Calculated properties

## B2 cobalt monoaluminide
PET-MAD-S 1.6 (machine-learned potential) results
unit-cell volume: 22.44 Å³
number of formula units Z: 1
volume per atom: 11.22 Å³

## Ag2 Ba1 Ga1 S4 (I-42m)
r2SCAN+rVV10 results
unit-cell volume (Z = 2): 360.3 Å³

## In4 Ir1 Ni1 (P4/mmm)
HSE06 hybrid DFT results
unit-cell volume (6 atoms): 123.2 Å³

## MgCd4Te5 (I-4m2)
DFT (PBEsol) results
unit-cell volume: 681.2 Å³
number of formula units Z: 2

## Na1 O2 Rh1 (R-3m)
DFT (PBE) results
unit-cell volume (hexagonal axes, 12 atoms): 133.8 Å³

## CaAl2SiO6 (P1)
r2SCAN meta-GGA results
unit-cell volume: 421.6 Å³
number of atoms in the cell: 40

## Ga8 Rh3 Tb3 (Immm)
r2SCAN meta-GGA results
unit-cell volume: 499.2 Å³
number of atoms in the cell: 28
volume per atom: 17.83 Å³

## In1 S2 Se2 Ta1 (Pm)
PET-MAD-S 1.6+D3(BJ) (machine-learned potential) results
unit-cell volume: 140.9 Å³
number of atoms in the cell: 6

## Ba4 Pd3 Si5 (R3)
r2SCAN meta-GGA results
unit-cell volume (hexagonal axes): 906.5 Å³
number of atoms in the cell: 36
volume per atom: 25.18 Å³

## rock-salt RbF (Fm-3m)
r2SCAN meta-GGA results
unit-cell volume (Z = 4): 179.0 Å³

## Ag3 Hf8 Ni1 (P4/mmm)
PET-OMat-S (machine-learned potential) results
unit-cell volume: 240.4 Å³
number of atoms in the cell: 12
volume per atom: 20.03 Å³

## Mg2Cr2S5 (P-6m2)
r2SCAN+rVV10 results
unit-cell volume (Z = 1): 166.3 Å³